Calculated properties

| compound | space group | case | theory | remark | result |
|---|---|---|---|---|---|
| SnTe0.233Sb0.767 | Fm-3m | random alloy | r2SCAN+rVV10 | The cell didn't keep the structure that is given, since the atoms of one kind of site moved 0.16 Å together and it was strained by 5%, so its values are those of a distorted form | mean Sn–Te bond distance in the given structure 3.17 Å; mean Sn–Sb bond distance in the given structure 3.10 Å |
| ZnxPt1−xO (x = 0.625) | P63mc, No. 186 | randomly mixed alloy | r2SCAN | The cell didn't keep the structure that is given, since its atoms moved up to 1.5 Å from their sites, the atoms of one kind of site moved 0.52 Å together and it was strained by 6%, so its values are those of a distorted form | mean Zn–O bond distance in the given structure 2.06 Å; mean Pt–O bond distance in the given structure 2.25 Å |